DFT results

We ran r²SCAN on orthorhombic BaSnBi₂ (Cmcm) and found that its density of states within about 0.2 eV of the Fermi level is 0.428 states/eV per atom. We ran WC on cubic SnGe (F4̄3m) and found that its density of states within about 0.2 eV of the Fermi level is 0.053 states/eV per atom. We ran PBEsol on Ta3Cr2 (I4/mmm) (+1.2% biaxial strain in the (001) plane) and found that its density of states within about 0.2 eV of the Fermi level is 1.125 states/eV per atom, its energy relative to the unstrained cell is 4.601 meV/atom and its mean in-plane stress, positive in tension is 4.270 GPa. When hexagonal Hf₂GeN (P6₃/mmc) (+2.4% biaxial strain in the (0001) plane, other dimensions held) is calculated with r2SCAN-L, the density of states within about 0.2 eV of the Fermi level is 0.399 states/eV per atom, the energy relative to the unstrained cell is 18.39 meV/atom and the mean in-plane stress, positive in tension is 7.949 GPa. We ran PBEsol on rhombohedral BaPt₂Ni (R3̄m) (on the lattice of BaIr2Ni) and found that its density of states within about 0.2 eV of the Fermi level is 0.782 states/eV per atom, its mean Fermi velocity is 4.424 10⁵ m/s, its Drude plasma energy (mean over directions) is 5.026 eV, its Drude plasma energy (in the basal plane) is 6.033 eV, its Drude plasma energy (along c) is 1.725 eV and its resistivity times mean free path, ρλ (mean over directions) is 10.72 10⁻¹⁶ Ω m². We ran SCAN on cubic MgTaCo₂ (Fm3̄m) (on the lattice of MgTaIr2) and found that its density of states within about 0.2 eV of the Fermi level is 1.010 states/eV per atom, its mean Fermi velocity is 2.858 10⁵ m/s, its spin polarisation near the Fermi level is -28.21 % and its largest spin moment on one atom is 1.377 μB. We ran rSCAN on B2 CoSi (-2.25% biaxial strain in the (001) plane, other dimensions held) and found that its density of states within about 0.2 eV of the Fermi level is 0.516 states/eV per atom, its mean Fermi velocity is 2.874 10⁵ m/s, its spin polarisation near the Fermi level is -63.15 % and its largest spin moment on one atom is 0.853 μB. When rhombohedral V₂PtC (R3m) is calculated with PBEsol, the density of states within about 0.2 eV of the Fermi level is 0.697 states/eV per atom, the mean Fermi velocity is 3.098 10⁵ m/s, the shear modulus (Hill average) is 127.8 GPa, the Young's modulus (Hill average) is 330.2 GPa, the elastic constant C11 is 430.1 GPa and the elastic constant C12 is 169.0 GPa. We ran PBEsol on the (100) tetragonal BaPdCuSb₂ surface (P4/nmm) (7.0 Å film) and found that its density of states within about 0.2 eV of the Fermi level is 0.730 states/eV per atom. When the (001) orthorhombic MnFe₂ surface (Fmmm) (11.9 Å film) is calculated with WC, the density of states within about 0.2 eV of the Fermi level is 1.248 states/eV per atom, the spin polarisation near the Fermi level is 32.67 % and the largest spin moment on one atom is 2.176 μB. When tetragonal InAu₂Sb (P4/mmm) (+0.5% uniaxial strain along [100]) is calculated with LDA, the density of states within about 0.2 eV of the Fermi level is 0.382 states/eV per atom and the mean Fermi velocity is 10.88 10⁵ m/s. We ran MS1 on Ir3Si (I4/mcm) and found that its density of states within about 0.2 eV of the Fermi level is 0.505 states/eV per atom. We ran mBEEF on tetragonal HfZrTa₂Ge₂ (I4mm) and found that its density of states within about 0.2 eV of the Fermi level is 0.443 states/eV per atom. When trigonal Mo₂Ge (P3̄m1) is calculated with r²SCAN, the density of states within about 0.2 eV of the Fermi level is 0.721 states/eV per atom, the mean Fermi velocity is 5.795 10⁵ m/s, the Drude plasma energy (mean over directions) is 7.250 eV, the Drude plasma energy (in the basal plane) is 6.848 eV, the Drude plasma energy (along c) is 7.994 eV and the resistivity times mean free path, ρλ (mean over directions) is 6.328 10⁻¹⁶ Ω m². We ran r²SCAN on tetragonal Co₂PdPt₅ (I4/mmm) (+2.4% uniaxial strain along [001]) and found that its density of states within about 0.2 eV of the Fermi level is 0.779 states/eV per atom, its spin polarisation near the Fermi level is -20.70 %, its largest spin moment on one atom is 2.283 μB and its uniaxial stress, positive in tension is 4.608 GPa. We ran PBEsol on ε-Ti2N (P42/mnm) (-2.4% biaxial strain in the (100) plane) (remark: doubtful: the average over energy may be far from the value at the Fermi level itself, and can even change the other way) and found that its density of states within about 0.2 eV of the Fermi level is 0.476 states/eV per atom. We ran HSE06 on the (110) surface of Mn4CuAl5 (P4/mmm) (7.8 Å film) and found that its density of states within about 0.2 eV of the Fermi level is 0.335 states/eV per atom, its spin polarisation near the Fermi level is -29.18 % and its largest spin moment on one atom is 3.846 μB. When the (100) orthorhombic RhCo₅Ni₂ surface (Pmmn) (8.1 Å film) is calculated with HSE06 (remark: doubtful: the cells may be in different spin or electronic states, so their differences needn't come from the stated change), the density of states within about 0.2 eV of the Fermi level is 0.260 states/eV per atom, the spin polarisation near the Fermi level is -1.75 % and the largest spin moment on one atom is 2.209 μB. When hexagonal La₂Pd₂SnAs (P6̄m2) is calculated with PBEsol, the density of states within about 0.2 eV of the Fermi level is 0.500 states/eV per atom, the shear modulus (Hill average) is 32.75 GPa, the Young's modulus (Hill average) is 87.51 GPa, the elastic constant C11 is 165.0 GPa, the elastic constant C12 is 104.7 GPa and the elastic constant C13 is 59.32 GPa. When monoclinic PtCu (C2/m) is calculated with r²SCAN, the density of states within about 0.2 eV of the Fermi level is 0.577 states/eV per atom, the mean Fermi velocity is 4.387 10⁵ m/s and the energy relative to the Pmmn structure is -29.13 meV/atom. When orthorhombic La₂Cu₂AlInGa₄ (Pmm2) (+1.5% biaxial strain in the (100) plane) is calculated with vdW-DF-C09, the density of states within about 0.2 eV of the Fermi level is 0.291 states/eV per atom. When rhombohedral Ni₃C (+1% uniaxial strain along [11-20]) is calculated with r²SCAN, the density of states within about 0.2 eV of the Fermi level is 0.622 states/eV per atom, the energy relative to the unstrained cell is 0.450 meV/atom and the uniaxial stress, positive in tension is 1.559 GPa. We ran r²SCAN on tetragonal Sn₃Ge (I4̄2d) (on the lattice of Sn3Pb) and found that its density of states within about 0.2 eV of the Fermi level is 0.521 states/eV per atom. When the (100) tetragonal ScZrS surface (P4/nmm) (3.6 Å film) is calculated with AM05, the density of states within about 0.2 eV of the Fermi level is 1.009 states/eV per atom.